Simulation summary

At the r2SCAN level, Li2CoIn8 in P4/mmm shows a magnetic moment per atom of 0.0 μB per atom. At the r2SCAN level, Hg4SeTe3 in I-42m shows a lowest optical phonon frequency at Γ (imaginary shown as negative) of 14.05 cm^-1. At the HSE06 with spin–orbit coupling level, beta-SnS in Cmcm shows an undoped electrical conductivity over relaxation time along the a axis at 300 K of 2.3e-05 ×10¹⁸ per Ω m s, an undoped electrical conductivity over relaxation time along the a axis at 600 K of 0.012 ×10¹⁸ per Ω m s, an undoped electrical conductivity over relaxation time along the a axis at 900 K of 0.13 ×10¹⁸ per Ω m s, a conductivity-to-relaxation-time ratio (undoped, b direction, 300 K) of 4.1e-05 ×10¹⁸ per Ω m s, a conductivity-to-relaxation-time ratio (undoped, b direction, 600 K) of 0.024 ×10¹⁸ per Ω m s and a conductivity-to-relaxation-time ratio (undoped, b direction, 900 K) of 0.28 ×10¹⁸ per Ω m s. According to r2SCAN, Ti5MoMn4 in P4/mmm has a Fermi-level DOS projected onto Ti 3d orbitals (per eV per Ti atom) of 1.03, a Fermi-level DOS projected onto Mo 4d orbitals (per eV per Mo atom) of 0.88 and a Fermi-level DOS projected onto Mn 3d orbitals (per eV per Mn atom) of 0.97. According to PBE, wurtzite CdSe in P63mc (remark: without LO-TO splitting) has an ω_max(Γ) of 173 cm^-1. At the a search for surface states (r2SCAN) level, CaB2C6 in Fmm2 (remark: may differ on a face or cut of like energy) shows a computed portion of the bandgap spanned by surface states of 0.75 eV. At the r2SCAN level, Ni5Pt3 in P4/mmm shows a R(450 nm) of 64 %, a R(550 nm) of 68 %, a R(633 nm) of 71 % and a R(650 nm) of 72 %. According to r2SCAN, TlCuCr4Se8 in F-43m has an electric field gradient (EFG) Vzz at thallium nuclei of 0.00 ×10²¹ V/m², an electric field gradient (EFG) Vzz at copper nuclei of 0.00 ×10²¹ V/m², an electric field gradient (EFG) Vzz at chromium nuclei of -1.18 ×10²¹ V/m², a Cr quadrupolar asymmetry parameter ηQ of 0.00, a magnitude of CQ(Cr) of 4.27 MHz and a highest Cr NQR frequency of 2.13 MHz. At the r2SCAN level, melilite-type Ba2ZnGe2O7 shows an ordinary index of refraction no (E ⊥ c) of 1.768 and a n (E ∥ c) of 1.777. Measurements on it find a refractive index of 1.752 (at 589 nm, middle principal value). At the r2SCAN level, Sc4MgZnGa2 in R-3m shows an interband contribution to ε2 at 0.5 eV of 13, an interband contribution to ε2 at 0.75 eV of 25, an interband contribution to ε2 at 1 eV of 16, an interband contribution to ε2 at 1.25 eV of 20, an interband contribution to ε2 at 1.5 eV of 32 and an interband contribution to ε2 at 2 eV of 23. According to HSE06, a Rb2Ni(H2P2O7)2·2H2O(100) slab in P-1 (O-terminated, with H beneath, from the bulk band edges) has a surface IP of 7.4 eV. According to HSE06, Rb2HPO4·2H2O in P21/c has a computed bandgap energy of 6.6 eV. According to GW (G0W0@HSE06), AuGeAs in C2 has a computed direct band gap of 0.82 eV, a QP weight at the VBM of 0.79, a Z(CBM) of 0.79 and a computed spin-orbit-corrected direct band-gap energy of 0.80 eV. At the r2SCAN level, BeGaNS in R3m shows an optical dielectric constant calculated with r2SCAN of 5.62. At the r2SCAN level, MgNiAl3 in P21/m shows an elastic constant C11 of 131 GPa, an elastic constant C12 of 59.9 GPa, an elastic constant C13 of 68.8 GPa, an elastic constant C22 of 120 GPa, an elastic constant C23 of 66.7 GPa and an elastic constant C33 of 148 GPa. At the r2SCAN level, a CrSi2-type HfSn2(11-21) slab shows a surface energy σ of 1.1 J/m^2.